LaInW2O8 (space group I-4) by r2SCAN with independent particles and HSE06's gap, at long wavelengths -> static birefringence Δn (IPA) 0.067, long-wavelength refractive index (IPA) 2.19